Hf₇TiO₁₆ in P1̄ / r2SCAN meta-GGA / volume of the unit cell 543.8 Å³ / number of formula units Z 2
Cu2AuIn in F-43m / DFT (PBEsol) / unit cell volume (Z = 4) 245.1 Å³
Cs₂LiNbS₄ in Fddd / r²SCAN+rVV10 / unit cell volume (64 atoms) 2022 Å³
CsHSO₄ (cesium hydrogen sulfate) in P1 / r2SCAN meta-GGA / unit cell volume (7 atoms) 120.2 Å³